Q: What does DFT-PBEsol give for MgTlCl3 (Pm-3m)?
A: The atomic volume is 23.9 Å^3/atom.